Simulation summary

Formula  Symmetry  Theory  Result  lab value
Ni2Pd6Au  C2/m  DFT-r2SCAN  energy above the convex hull 15 meV/atom; crystal binding energy relative to isolated atoms 4.17 eV atom⁻¹; N(E_F) 0.73 per eV per atom; γ_bare 15.39 mJ/(mol K²); crystallographic density D_x 12.16 g/cm³; formation energy per atom including spin-orbit coupling -0.028 eV atom⁻¹  -
ordered Ti2In2.5Al0.5  P4/m  DFT-r2SCAN  energy above the convex hull 65 meV/atom; crystal binding energy relative to isolated atoms 3.66 eV atom⁻¹; N(E_F) 0.52 per eV per atom; γ_bare 6.15 mJ/(mol K²); crystallographic density D_x 6.87 g/cm³  -
ScZr2Rh  P4mm  DFT-r2SCAN  energy above the convex hull 80 meV/atom; crystal binding energy relative to isolated atoms 5.67 eV atom⁻¹; N(E_F) 0.76 per eV per atom; γ_bare 7.20 mJ/(mol K²); crystallographic density D_x 6.73 g/cm³  -
BaCu6Al12  R-3m  DFT-r2SCAN  energy above the convex hull 86 meV/atom; crystal binding energy relative to isolated atoms 3.77 eV atom⁻¹; N(E_F) 0.27 per eV per atom; γ_bare 12.0 mJ/(mol K²); crystallographic density D_x 4.28 g/cm³  -
YbBe13  Fm-3c  DFT-r2SCAN  energy above the convex hull 0.0 meV/atom; crystal binding energy relative to isolated atoms 3.84 eV atom⁻¹; N(E_F) 0.19 per eV per atom; γ_bare 6.4 mJ/(mol K²); crystallographic density D_x 3.68 g/cm³; formation energy per atom including spin-orbit coupling -0.170 eV atom⁻¹  density = 3.651 g/cm³ (X-ray density)
Sc4Co2RuSn  R-3m  DFT-r2SCAN  energy above the convex hull 31 meV/atom; crystal binding energy relative to isolated atoms 4.88 eV atom⁻¹; N(E_F) 0.26 per eV per atom; γ_bare 4.80 mJ/(mol K²); crystallographic density D_x 6.03 g/cm³; formation energy per atom including spin-orbit coupling -0.489 eV atom⁻¹  -
Sc4Ni2RhGa  R-3m  DFT-r2SCAN  energy above the convex hull 31 meV/atom; crystal binding energy relative to isolated atoms 4.87 eV atom⁻¹; N(E_F) 0.40 per eV per atom; γ_bare 7.52 mJ/(mol K²); crystallographic density D_x 5.84 g/cm³  -
BaAu12Al6  R-3m  DFT-r2SCAN  energy above the convex hull 79 meV/atom; crystal binding energy relative to isolated atoms 3.79 eV atom⁻¹; N(E_F) 0.27 per eV per atom; γ_bare 12.0 mJ/(mol K²); crystallographic density D_x 12.26 g/cm³; formation energy per atom including spin-orbit coupling -0.397 eV atom⁻¹  -
Ag5SbSe4  Immm  DFT-r2SCAN  energy above the convex hull 82 meV/atom; crystal binding energy relative to isolated atoms 2.79 eV atom⁻¹; N(E_F) 0.05 per eV per atom; γ_bare 1.1 mJ/(mol K²); crystallographic density D_x 6.85 g/cm³; formation energy per atom including spin-orbit coupling -0.089 eV atom⁻¹  -
Ag7Ga2  P-31m  DFT-r2SCAN  energy above the convex hull 31 meV/atom; crystal binding energy relative to isolated atoms 2.85 eV atom⁻¹; N(E_F) 0.29 per eV per atom; γ_bare 6.21 mJ/(mol K²); crystallographic density D_x 9.67 g/cm³  -
LaYIn6  P4/mmm  DFT-r2SCAN  energy above the convex hull 3 meV/atom; crystal binding energy relative to isolated atoms 3.37 eV atom⁻¹; N(E_F) 0.51 per eV per atom; γ_bare 9.60 mJ/(mol K²); crystallographic density D_x 7.37 g/cm³  -
BaGaAl  Cm  DFT-r2SCAN  energy above the convex hull 29 meV/atom; crystal binding energy relative to isolated atoms 3.25 eV atom⁻¹; N(E_F) 0.46 per eV per atom; γ_bare 3.27 mJ/(mol K²); crystallographic density D_x 4.62 g/cm³  -
TaFe2Zn  Fm-3m  DFT-r2SCAN  energy above the convex hull 162 meV/atom; crystal binding energy relative to isolated atoms 4.62 eV atom⁻¹; N(E_F) 1.15 per eV per atom; γ_bare 10.80 mJ/(mol K²); crystallographic density D_x 11.06 g/cm³; formation energy per atom including spin-orbit coupling 0.066 eV atom⁻¹  -
La3Ir2Al4  C2/m  DFT-r2SCAN  energy above the convex hull 86 meV/atom; crystal binding energy relative to isolated atoms 5.20 eV atom⁻¹; N(E_F) 0.63 per eV per atom; γ_bare 13.23 mJ/(mol K²); crystallographic density D_x 7.33 g/cm³; formation energy per atom including spin-orbit coupling -0.700 eV atom⁻¹  -
Pd3Pt2In4  C2/m  DFT-r2SCAN  energy above the convex hull 87 meV/atom; crystal binding energy relative to isolated atoms 4.21 eV atom⁻¹; N(E_F) 0.28 per eV per atom; γ_bare 5.85 mJ/(mol K²); crystallographic density D_x 12.46 g/cm³; formation energy per atom including spin-orbit coupling -0.498 eV atom⁻¹  -
Cr3RhN  Pm-3m  DFT-r2SCAN  energy above the convex hull 69 meV/atom; crystal binding energy relative to isolated atoms 4.47 eV atom⁻¹; N(E_F) 0.74 per eV per atom; γ_bare 8.65 mJ/(mol K²); crystallographic density D_x 7.48 g/cm³  -
Y3CoSn  P2_1/m  DFT-r2SCAN  energy above the convex hull 43 meV/atom; crystal binding energy relative to isolated atoms 4.54 eV atom⁻¹; N(E_F) 0.44 per eV per atom; γ_bare 5.20 mJ/(mol K²); crystallographic density D_x 5.72 g/cm³; formation energy per atom including spin-orbit coupling -0.470 eV atom⁻¹  -
La2RuAuN  P4/mmm  DFT-r2SCAN  energy above the convex hull 70 meV/atom; crystal binding energy relative to isolated atoms 5.38 eV atom⁻¹; N(E_F) 0.40 per eV per atom; γ_bare 4.75 mJ/(mol K²); crystallographic density D_x 9.17 g/cm³; formation energy per atom including spin-orbit coupling -0.905 eV atom⁻¹  -
W5SiB2  I4/mcm  DFT-r2SCAN  energy above the convex hull 0.0 meV/atom; crystal binding energy relative to isolated atoms 7.38 eV atom⁻¹; N(E_F) 0.48 per eV per atom; γ_bare 8.96 mJ/(mol K²); crystallographic density D_x 15.96 g/cm³; formation energy per atom including spin-orbit coupling -0.254 eV atom⁻¹  -
YHf2Pd9  P4/mmm  DFT-r2SCAN  energy above the convex hull 0.0 meV/atom; crystal binding energy relative to isolated atoms 5.38 eV atom⁻¹; N(E_F) 0.12 per eV per atom; γ_bare 3.4 mJ/(mol K²); crystallographic density D_x 11.99 g/cm³; formation energy per atom including spin-orbit coupling -0.896 eV atom⁻¹  -
Ti4Cu3Ga  R-3m  DFT-r2SCAN  energy above the convex hull 70 meV/atom; crystal binding energy relative to isolated atoms 4.35 eV atom⁻¹; N(E_F) 0.80 per eV per atom; γ_bare 15.04 mJ/(mol K²); crystallographic density D_x 6.38 g/cm³  -
K3Cd2RhO6  C2/m  DFT-r2SCAN  energy above the convex hull 0.0 meV/atom; crystal binding energy relative to isolated atoms 3.54 eV atom⁻¹; N(E_F) 0.17 per eV per atom; γ_bare 4.8 mJ/(mol K²); crystallographic density D_x 5.25 g/cm³  -
Mo3Ga8  C2/m  DFT-r2SCAN  energy above the convex hull 31 meV/atom; crystal binding energy relative to isolated atoms 3.75 eV atom⁻¹; N(E_F) 0.05 per eV per atom; γ_bare 1.4 mJ/(mol K²); crystallographic density D_x 8.49 g/cm³  -
VCu3Au12  P4/mmm  DFT-r2SCAN  energy above the convex hull 42 meV/atom; crystal binding energy relative to isolated atoms 3.61 eV atom⁻¹; N(E_F) 0.43 per eV per atom; γ_bare 16.0 mJ/(mol K²); crystallographic density D_x 16.52 g/cm³; formation energy per atom including spin-orbit coupling -0.031 eV atom⁻¹  -
HfFe2SiC  Cmcm  DFT-r2SCAN  energy above the convex hull 176 meV/atom; crystal binding energy relative to isolated atoms 5.99 eV atom⁻¹; N(E_F) 0.33 per eV per atom; γ_bare 3.95 mJ/(mol K²); crystallographic density D_x 8.92 g/cm³; formation energy per atom including spin-orbit coupling -0.398 eV atom⁻¹  -
LaPtCuSn2  I-4m2  DFT-r2SCAN  energy above the convex hull 91 meV/atom; crystal binding energy relative to isolated atoms 4.68 eV atom⁻¹; N(E_F) 0.38 per eV per atom; γ_bare 4.45 mJ/(mol K²); crystallographic density D_x 9.35 g/cm³; formation energy per atom including spin-orbit coupling -0.665 eV atom⁻¹  -
Ca2MgPt3Ga4  P-4m2  DFT-r2SCAN  energy above the convex hull 54 meV/atom; crystal binding energy relative to isolated atoms 4.25 eV atom⁻¹; N(E_F) 0.48 per eV per atom; γ_bare 11.2 mJ/(mol K²); crystallographic density D_x 8.37 g/cm³; formation energy per atom including spin-orbit coupling -0.807 eV atom⁻¹  -
Ba8Pd3Au  R-3m  r2SCAN+rVV10  energy above the convex hull 3 meV/atom; crystal binding energy relative to isolated atoms 3.35 eV atom⁻¹; N(E_F) 0.62 per eV per atom; γ_bare 17.5 mJ/(mol K²); crystallographic density D_x 4.98 g/cm³; formation energy per atom including spin-orbit coupling -0.437 eV atom⁻¹  -
La6FeBi2  Fm-3m  r2SCAN+rVV10  energy above the convex hull 94 meV/atom; crystal binding energy relative to isolated atoms 4.46 eV atom⁻¹; N(E_F) 0.59 per eV per atom; γ_bare 12.51 mJ/(mol K²); crystallographic density D_x 7.88 g/cm³; formation energy per atom including spin-orbit coupling -0.506 eV atom⁻¹  -
Mg3AgAu  Pm-3m  DFT-r2SCAN  energy above the convex hull 48 meV/atom; crystal binding energy relative to isolated atoms 2.63 eV atom⁻¹; N(E_F) 0.32 per eV per atom; γ_bare 3.80 mJ/(mol K²); crystallographic density D_x 6.61 g/cm³; formation energy per atom including spin-orbit coupling -0.353 eV atom⁻¹  -
Ba2Au3InAl4  P-4m2  DFT-r2SCAN  energy above the convex hull 54 meV/atom; crystal binding energy relative to isolated atoms 3.69 eV atom⁻¹; N(E_F) 0.48 per eV per atom; γ_bare 11.4 mJ/(mol K²); crystallographic density D_x 7.73 g/cm³; formation energy per atom including spin-orbit coupling -0.604 eV atom⁻¹  -
Sc2AgAuSn2  Pm  DFT-r2SCAN  energy above the convex hull 13 meV/atom; crystal binding energy relative to isolated atoms 4.14 eV atom⁻¹; N(E_F) 0.05 per eV per atom; γ_bare 0.78 mJ/(mol K²); crystallographic density D_x 7.74 g/cm³; formation energy per atom including spin-orbit coupling -0.679 eV atom⁻¹  -